Calculated properties

formula & space group & functional & result \\
\hline
Ca$_{2}$Pt$_{3}$AlGe$_{4}$ & P$\bar{4}$m2 & r2SCAN meta-GGA & maximum ρλ over the transport axes 21.7 ×10⁻¹⁶ Ω m² \\
MnRuAs & P-62m & r2SCAN meta-GGA & maximum ρλ over the transport axes 57.3 ×10⁻¹⁶ Ω m²; degree of transport spin polarisation -45 % \\
La2RhAu3 & Pmm2 & r2SCAN meta-GGA & maximum ρλ over the transport axes 31.0 ×10⁻¹⁶ Ω m² \\
BiPt$_{3}$O$_{6}$ & Cmmm & r2SCAN meta-GGA & maximum ρλ over the transport axes 69.1 ×10⁻¹⁶ Ω m² \\
Sc$_{2}$Co$_{3}$Pd & P6$_{3}$/mmc & r2SCAN meta-GGA & maximum ρλ over the transport axes 22.3 ×10⁻¹⁶ Ω m²; degree of transport spin polarisation 33 % \\
NiV$_{2}$Se$_{6}$ & C2/m & r2SCAN+rVV10 & maximum ρλ over the transport axes 320 ×10⁻¹⁶ Ω m² \\
La$_{2}$Ni$_{3}$Zn$_{2}$ & C2/m & r2SCAN meta-GGA & maximum ρλ over the transport axes 34.7 ×10⁻¹⁶ Ω m² \\
Cu$_{4}$Ag & Pmmn & r2SCAN meta-GGA & maximum ρλ over the transport axes 8.97 ×10⁻¹⁶ Ω m² \\
WCr$_{2}$Pt$_{8}$ & Immm & r2SCAN meta-GGA & maximum ρλ over the transport axes 27.7 ×10⁻¹⁶ Ω m² \\
Tl$_{3}$Mn$_{2}$I$_{8}$ & C2/m & r2SCAN+U+rVV10 & maximum ρλ over the transport axes 381 ×10⁻¹⁶ Ω m²; degree of transport spin polarisation 60 % \\
Ag$_{4}$ZnGa$_{7}$ & P$\bar{3}$m1 & r2SCAN meta-GGA & maximum ρλ over the transport axes 16.9 ×10⁻¹⁶ Ω m² \\
Ca$_{6}$AuZn$_{5}$ & Cmmm & r2SCAN meta-GGA & maximum ρλ over the transport axes 14.8 ×10⁻¹⁶ Ω m² \\
Y$_{2}$PdAl & P4/mmm & r2SCAN meta-GGA & maximum ρλ over the transport axes 16.9 ×10⁻¹⁶ Ω m² \\
Sr$_{2}$Au$_{3}$In$_{4}$Bi & P$\bar{4}$m2 & r2SCAN meta-GGA & maximum ρλ over the transport axes 48.0 ×10⁻¹⁶ Ω m² \\
Y$_{2}$Pd$_{4}$ZnSn$_{3}$ & P$\bar{4}$m2 & r2SCAN meta-GGA & maximum ρλ over the transport axes 29.4 ×10⁻¹⁶ Ω m² \\
Sr$_{6}$MgAu & Amm2 & r2SCAN meta-GGA & maximum ρλ over the transport axes 46.1 ×10⁻¹⁶ Ω m² \\